Calculated properties

formula & space group & method & remark & average volume per atom [A^3/atom] \\
\hline
GdFe2GeP & I4mm & r²SCAN & - & 16 \\
monoclinic PHF$_{4}$ (tetrafluorophosphorane) & P2$_{1}$/c & r2SCAN+rVV10 & - & 12 \\
orthorhombic Ba-Ni-Al compound BaNi$_{2}$Al & Cmmm & r²SCAN & - & 22 \\
rhombohedral ordered Sn$_{0.125}$Si$_{0.875}$ & R3 & r²SCAN & - & 20 \\
tetragonal lanthanum manganese silicide LaMnSi & P4/nmm & r²SCAN & doubtful: it relaxed to a cell whose proportions differ from the given one's by over 8% & 22 \\
orthorhombic La-Ni-Al compound La$_{2}$Ni$_{9}$Al & Cmmm & r²SCAN & - & 14 \\
rhombohedral Ce-Ni-Os compound Ce$_{2}$Ni$_{3}$Os & R$\bar{3}$m & r²SCAN & - & 16 \\
monoclinic lutetium scandium indium oxide Lu$_{6}$ScIn$_{5}$O$_{18}$ & Cm & r2SCANh & - & 13 \\